ZrTi2W (P4/mmm); r²SCAN; reflectivity at 589 nm 54.77 %; extinction coefficient at 589 nm 3.256; refractive index at 193 nm 0.841; extinction coefficient at 193 nm 2.292